{"formula": "ScTi₄N₆", "sg": "Cmcm", "xc": "r2SCAN", "calculated density [g cm⁻³]": 4.80, "ΔE vs. competing phases [meV per atom]": 4, "E_coh [eV/atom]": 6.51, "density of states at the Fermi level [per eV per atom]": 0.15}
{"formula": "diamond cubic Si", "sg": "Fd-3m", "case": "Ga on Si's site next to interstitial Cr", "xc": "HSE06", "(+1/0) CTL above the VBM [eV]": 0.26, "(+1/0) CTL below the CBM [eV]": 0.88}
{"formula": "CsGaThS4", "sg": "P21/m", "xc": "r²SCAN+rVV10", "electron density-of-states effective mass [m₀]": 2.3, "effective density of states for electrons at T = 300 K [per cm³]": 8.9e+19, "energy separation between the two lowest conduction bands [eV]": 0.43, "hole eff. mass [m₀]": 0.80, "hole density-of-states effective mass [m₀]": 2.1, "effective density of states for holes at T = 300 K [per cm³]": 7.4e+19}
{"formula": "Ba₂CoRhGa₆", "sg": "R-3m", "xc": "r2SCAN", "compression modulus [GPa]": 73}
{"formula": "Mg₃BeO₄", "sg": "P6₃mc", "xc": "PBEsol", "formation enthalpy [eV/atom]": -2.66}
{"formula": "Rb₆NbI₁₂", "sg": "R-3", "xc": "r²SCAN+rVV10", "D(EF) with spin-orbit interaction [per eV per atom]": 0.78}
{"formula": "BaSrCu2O4", "sg": "P4/mmm", "xc": "r²SCAN+U", "EFG Vzz (Ba) [×10²¹ V/m²]": -21.5, "Ba-site field-gradient asymmetry parameter": 0.00, "absolute value of the nuclear quadrupole coupling constant of barium [MHz]": 123, "highest-frequency Ba NQR line [MHz]": 61.4, "EFG Vzz (Sr) [×10²¹ V/m²]": -5.82, "Sr-site field-gradient asymmetry parameter": 0.00}
{"formula": "Pd₆SbTe₂", "sg": "I4mm", "xc": "r2SCAN", "perceptual lightness L*": 81, "colour parameter a*": 0.00, "CIE b*": 11, "C*ab": 11}